DFT results

Compound, Space group, Theory, Remark, Result
GaSeCl, P21/m, r²SCAN+D3(BJ), -, volume of the unit cell (Z = 2) 156.4 Å³
YAl3O6, R3, r²SCAN+rVV10, -, unit cell volume (hexagonal axes) 286.0 Å³; number of atoms in the cell 30; volume per atom 9.535 Å³
CsZnBAsPO8, P1, MACE-MPA-0 (machine-learned potential), -, unit-cell volume 414.2 Å³; number of atoms in the cell 26
C4H9CaCl2N3O11, P-1, r²SCAN+rVV10, -, unit cell volume 610.2 Å³; number of atoms in the cell 60
KCuCl2, P4/mmm, DFT (PBE), -, conventional cell volume 97.95 Å³; number of formula units Z 1
Al, Fm-3m, AM05, -, volume of the unit cell 64.33 Å³; number of atoms in the cell 4
Zn6S2Se3Te, Pm, DFT (PBEsol), -, unit-cell volume (Z = 1) 266.1 Å³
Hf5TiN6, C2/m, r2SCAN meta-GGA, -, cell volume V 271.0 Å³; number of atoms in the cell 24; volume per atom 11.29 Å³
Li2CaGeO4, I-42m, r²SCAN+rVV10, -, volume of the unit cell (16 atoms) 170.7 Å³
BaSr3Pt8, R3m, r2SCAN meta-GGA, -, conventional cell volume (hexagonal axes) 729.4 Å³; number of atoms in the cell 36
InVP2I2, P-6m2, PBE+D3(BJ), -, unit cell volume (6 atoms) 150.9 Å³; volume per atom 25.14 Å³
BaSr2ZrAl2O9, P-3m1, PET-OMat-S (machine-learned potential), -, cell volume (Z = 1) 189.9 Å³
LaAlSi, I-4m2, r2SCAN meta-GGA, -, cell volume V 276.4 Å³; number of atoms in the cell 12
K4ThS4, C2/m, HSE06 hybrid DFT, -, unit-cell volume (18 atoms) 601.4 Å³
HfZrTi2O8, C222, r2SCAN meta-GGA, -, cell volume V 306.7 Å³; number of formula units Z 2
SrCaCu2Sb2, P-3m1, r2SCAN meta-GGA, -, unit cell volume 148.1 Å³; number of atoms in the cell 6
NdB6, Pm-3m, DFT (PBE), not the ground state, cell volume (Z = 1) 70.61 Å³
CdZn4Te5, I-4m2, PBE+D4, -, conventional cell volume 597.2 Å³; number of formula units Z 2; volume per atom 29.86 Å³
LiAg3Cl4, I-42m, SOGGA, -, conventional cell volume 379.3 Å³; number of formula units Z 2; volume per atom 23.71 Å³
ThRu2Si2, I4/mmm, r2SCAN meta-GGA, -, unit-cell volume (10 atoms) 172.6 Å³
KTlLiRhF6, F-43m, vdW-DF-C09, -, volume of the unit cell 536.3 Å³; number of formula units Z 4; volume per atom 13.41 Å³
Sr2Ge2Bi, Cmmm, r2SCAN meta-GGA, -, cell volume 289.9 Å³; number of formula units Z 2
Fe2Ni9Sb, P-3m1, r2SCAN meta-GGA, -, unit cell volume 137.6 Å³; number of formula units Z 1
Sc3Pd4, R-3, r2SCAN meta-GGA, -, "volume of the conventional unit cell (hexagonal axes, 42 atoms) 731.6 Å³"
Fe7CoMnNi5, P4mm, PET-OMat-S (machine-learned potential), -, conventional cell volume (14 atoms) 156.1 Å³; volume per atom 11.15 Å³
Pb5S2Se3, I4/mmm, BEEF-vdW, -, unit cell volume 593.3 Å³; number of formula units Z 2; volume per atom 29.66 Å³
Mn3As4, C2/m, r2SCAN meta-GGA, -, unit cell volume 253.1 Å³; number of atoms in the cell 14
SnZn4S5, I-4m2, DFT (PBE), -, unit-cell volume (20 atoms) 449.6 Å³
Y3Au4Ga7, C2/m, r2SCAN meta-GGA, -, unit-cell volume 533.4 Å³; number of formula units Z 2; volume per atom 19.05 Å³
Cd2HgZn2Se5, Cm, DFT (PBEsol), -, volume of the conventional unit cell 531.2 Å³; number of formula units Z 2; volume per atom 26.56 Å³
Sr2ScTaO6, C2/c, DFT (PBEsol), -, unit cell volume (40 atoms) 516.9 Å³; volume per atom 12.92 Å³
hexagonal BN, -, r²SCAN+D4, -, volume of the conventional unit cell (4 atoms) 36.00 Å³